First-principles data

rhombohedral scandium carbodiimide (space group R-3c) by r2SCAN => static dielectric constant κ 11
cubic Li2PdGe (space group F-43m) by PBEsol => crystal density 5.97 g/cc, DOS at the Fermi level 0.34 per eV per atom
half-Heusler CoMnTe by PBE => crystal density 7.97 g/cc, energy relative to competing phases 57 meV atom⁻¹, cohesive energy 3.83 eV atom⁻¹, DOS at the Fermi level 0.45 per eV per atom
hexagonal YCo3NiCu (space group P-6m2) by r2SCAN => volume per atom 14 Å³/atom
Zr7As3 (space group P63mc), no spin by PBE => crystal density 6.94 g/cc, cohesive energy 6.02 eV atom⁻¹, DOS at the Fermi level 0.97 per eV per atom
tetragonal Hf5MoSi4 (space group P4/m) by r2SCAN => crystal density 10.60 g/cc, energy relative to competing phases 7 meV atom⁻¹, cohesive energy 6.43 eV atom⁻¹, DOS at the Fermi level 0.37 per eV per atom
TaRhPt2 (space group Cmcm) by r2SCAN => modulus of rigidity (G) 118 GPa, modulus of elasticity in tension 311 GPa
trigonal niobium subcarbide (space group P-3m1) by PBEsol => PBEsol (∂P/∂T)_V at 300 K 3.06 MPa/K, PBEsol magnitude of the mean linear thermal expansivity at T = 300 K 4.5 ppm/°C
cubic NbWMoNi (space group F-43m) by MACE-MPA-0 (machine-learned potential) => E_f 0.1 eV atom⁻¹
tetragonal Ba2TiNbO6 (space group P4/mmm) by SevenNet-0 (machine-learned potential) => lowest zone-center optical phonon frequency (negative if imaginary) -121.3 cm-1
half-Heusler HfIrSb, start: r²SCAN by G₀W₀@r²SCAN => lowest direct Eg^QP (G0W0 from r2SCAN) 1.61 eV, smallest vertical gap minus band gap by single-shot GW on r2SCAN orbitals 0.00 eV
tetragonal Mn5Ir4Pd (space group P4/mmm) by PBE => largest local moment 3.31 μ_B, μ_0M_s 0.00 T, abs((N_↑ − N_↓)/(N_↑ + N_↓)) at EF 0.0 %, energetic preference for ferromagnetism over the lowest-lying alternative ordering -395 meV per magnetic atom